Computed values

FeRh₇ (Fm3̄m) / r2SCAN / ε_1 at 633 nm -33 / Im(ε) at 633 nm 33
Sc6Ge2BiSe3 (C2/m) / r2SCAN / ε_1 at 633 nm 5.5 / Im(ε) at 633 nm 14
HfNiSi₃ (Cmmm) / r2SCAN / ε_1 at 633 nm 4.2 / Im(ε) at 633 nm 21
Hf₅AgSn₃ (P6₃/mcm) / r2SCAN / Im(ε) at 633 nm 18
AcRuSiH (P4/nmm) / r2SCAN / ε_1 at 633 nm 6.3 / Im(ε) at 633 nm 10
CoRhPt₂ (Cmmm) / r2SCAN / ε_1 at 633 nm -22 / Im(ε) at 633 nm 28
La₄Au₃Sb₈ (P4̄m2) / r2SCAN+rVV10 / ε_1 at 633 nm 7.3 / Im(ε) at 633 nm 17
C15 LuRh₂ (Fd3̄m) / r2SCAN / ε_1 at 633 nm -13 / Im(ε) at 633 nm 26
Mn3Co (I4/mmm) / r2SCAN / ε_1 at 633 nm 9.7 / Im(ε) at 633 nm 24
La2C2F (C2/c) / r2SCAN / ε_1 at 633 nm 3.7 / Im(ε) at 633 nm 8.8
Pt₇In₃ (C2/m) / r2SCAN / ε_1 at 633 nm -3.1 / Im(ε) at 633 nm 30
Y₆PdZn₅ (Immm) / r2SCAN / ε_1 at 633 nm -0.14 / Im(ε) at 633 nm 14
Mg₂NiZn₂ (C2/c) / r2SCAN / ε_1 at 633 nm -9.6 / Im(ε) at 633 nm 22
Mg₁₄ZnSb (P6̄m2) / r2SCAN / ε_1 at 633 nm -32 / Im(ε) at 633 nm 19
ZrCo₄Ni (F4̄3m) / r2SCAN / ε_1 at 633 nm -1.9 / Im(ε) at 633 nm 24
Pd₂SbTe₂ (P6₃/mmc) / r2SCAN+rVV10 / ε_1 at 633 nm -7.8 / Im(ε) at 633 nm 21